DFT results

With r2SCAN with HSE06 band edges, we obtain for interstitial O in Ba2GaNbO6 (Fm-3m) (in the growth that favours it most) (remark: further charges may be stable) an energy of formation for net charge +1 with the electron chemical potential at the VBM of 2.29 eV, an energy of formation for net charge 0 with the electron chemical potential at the VBM of 3.21 eV, an energy of formation for net charge -1 with the electron chemical potential at the VBM of 6.50 eV and an energy of formation for net charge -2 with the electron chemical potential at the VBM of 9.77 eV.

With r2SCAN with HSE06 band edges, we obtain for Sm on Mo's site in Al2MoO6 (P42/mnm) (in the growth that favours it most) (remark: further charges may be stable) an energy of formation for net charge -2 with the electron chemical potential at the VBM of 10.08 eV and an energy of formation for net charge -3 with the electron chemical potential at the VBM of 11.17 eV.

Calculations on C vacancy in C10H10Na2O8S2 (P21/c) (site 4e at 0.49 0.13 0.85, in equilibrium with the phases into which the crystal would decompose) with r2SCAN+rVV10 with HSE06 band edges yield an energy of formation for net charge +1 with the electron chemical potential at the VBM of 1.01 eV, an energy of formation for net charge 0 with the electron chemical potential at the VBM of 0.14 eV and an energy of formation for net charge -1 with the electron chemical potential at the VBM of 4.44 eV.

With r2SCAN+rVV10 with HSE06 band edges, we obtain for Al on Mg's site in MgZnTe2 (I-42d) (in the growth that favours it most) an energy of formation for net charge +1 with the electron chemical potential at the VBM of -1.16 eV and an energy of formation for net charge -1 with the electron chemical potential at the VBM of 3.69 eV.

With r2SCAN with HSE06 band edges, we obtain for V on Be's site in zinc-blende BeS (F-43m) (in the growth that favours it most) an energy of formation for net charge +3 with the electron chemical potential at the VBM of 0.60 eV, an energy of formation for net charge +2 with the electron chemical potential at the VBM of -0.13 eV, an energy of formation for net charge +1 with the electron chemical potential at the VBM of -0.17 eV, an energy of formation for net charge 0 with the electron chemical potential at the VBM of 2.15 eV, an energy of formation for net charge -1 with the electron chemical potential at the VBM of 6.17 eV and an energy of formation for net charge -2 with the electron chemical potential at the VBM of 11.11 eV.

Calculations on antisite Sb on the Al sublattice in ordered Ga0.75Al0.25Sb (No. 215) (in the growth environment that most promotes this defect) with r2SCAN+rVV10 with HSE06 band edges yield an energy of formation for net charge +2 with the electron chemical potential at the VBM of 0.64 eV, an energy of formation for net charge +1 with the electron chemical potential at the VBM of 1.06 eV, an energy of formation for net charge 0 with the electron chemical potential at the VBM of 1.80 eV, an energy of formation for net charge -1 with the electron chemical potential at the VBM of 3.31 eV and an energy of formation for net charge -2 with the electron chemical potential at the VBM of 4.22 eV.

With r2SCAN with HSE06 band edges, we obtain for a N-for-O substitution in wolframite-type indium vanadate (Wyckoff site 4g, x = 0.25, y = 0.12, z = 0.61, growth conditions minimizing the defect's E_form) an energy of formation for net charge +3 with the electron chemical potential at the VBM of -0.30 eV, an energy of formation for net charge +2 with the electron chemical potential at the VBM of 0.32 eV, an energy of formation for net charge +1 with the electron chemical potential at the VBM of 1.96 eV, an energy of formation for net charge 0 with the electron chemical potential at the VBM of 3.90 eV and an energy of formation for net charge -1 with the electron chemical potential at the VBM of 5.35 eV.

Calculations on Mg vacancy in Mg5SeS4 (I4/mmm) (site 2a at 0 0 0, in the growth that favours it most) with r2SCAN with HSE06 band edges yield an energy of formation for net charge +2 with the electron chemical potential at the VBM of 0.75 eV, an energy of formation for net charge -1 with the electron chemical potential at the VBM of 2.81 eV and an energy of formation for net charge -2 with the electron chemical potential at the VBM of 3.92 eV.

Calculations on antisite Zr on the Sr sublattice in NASICON-type SrZr4(PO4)6 (in the growth environment that most promotes this defect) with r2SCAN with HSE06 band edges yield an energy of formation for net charge +2 with the electron chemical potential at the VBM of -3.94 eV, an energy of formation for net charge +1 with the electron chemical potential at the VBM of -0.47 eV, an energy of formation for net charge 0 with the electron chemical potential at the VBM of 3.81 eV and an energy of formation for net charge -1 with the electron chemical potential at the VBM of 9.68 eV.

Calculations on a Mg-for-In substitution in 2H-copper indium oxide (in the growth environment that most promotes this defect) with r2SCAN with HSE06 band edges (remark: further charges may be stable) yield an energy of formation for net charge -1 with the electron chemical potential at the VBM of 1.21 eV.

Calculations on Si on Al's site in Ag2GaAlO4 (P-3m1) (in equilibrium with the phases into which the crystal would decompose) with r2SCAN with HSE06 band edges (remark: further charges may be stable) yield an energy of formation for net charge 0 with the electron chemical potential at the VBM of 2.47 eV.

With r2SCAN+rVV10 with HSE06 band edges, we obtain for Zn on Cu's site in stannite Cu2ZnSiTe4 (I-42m) (in the growth that favours it most) (remark: further charges may be stable) an energy of formation for net charge +1 with the electron chemical potential at the VBM of 0.13 eV and an energy of formation for net charge 0 with the electron chemical potential at the VBM of 1.15 eV.

Calculations on interstitial Si in CaMgSi (Pnma) (in the growth that favours it most) with r2SCAN with HSE06 band edges (remark: further charges may be stable) yield an energy of formation for net charge +2 with the electron chemical potential at the VBM of 2.49 eV, an energy of formation for net charge +1 with the electron chemical potential at the VBM of 2.38 eV and an energy of formation for net charge 0 with the electron chemical potential at the VBM of 2.38 eV.

Calculations on a Co-for-Zr substitution in Ba7Zr(BO3)6 (No. 148) (in the growth environment that most promotes this defect) with r2SCAN with HSE06 band edges yield an energy of formation for net charge +1 with the electron chemical potential at the VBM of 1.26 eV, an energy of formation for net charge 0 with the electron chemical potential at the VBM of 1.20 eV, an energy of formation for net charge -1 with the electron chemical potential at the VBM of 2.63 eV, an energy of formation for net charge -2 with the electron chemical potential at the VBM of 5.14 eV and an energy of formation for net charge -3 with the electron chemical potential at the VBM of 10.18 eV.

Calculations on an As vacancy in Sr3Mg2Cu2As4 (No. 164) (2d position, fractional coordinates 1/3, 2/3, 0.61, growth conditions that best promote this defect) with r2SCAN with HSE06 band edges yield an energy of formation for net charge +1 with the electron chemical potential at the VBM of 1.88 eV and an energy of formation for net charge 0 with the electron chemical potential at the VBM of 2.74 eV.

Calculations on a Co-for-Al substitution in kyanite-type Al2GeO5 (Wyckoff position 2i (0.04, 0.32, 0.3), at the chemical potential limit that most favours the defect) with r2SCAN with HSE06 band edges yield an energy of formation for net charge -1 with the electron chemical potential at the VBM of 4.16 eV and an energy of formation for net charge -2 with the electron chemical potential at the VBM of 10.56 eV.